First-principles data

Calculations on a neutral O vacancy in Li4Mg2Mn2Sc3AlO12 (C2) with r2SCAN+U yield a change in net magnetic moment per vacancy of 0.00 μB.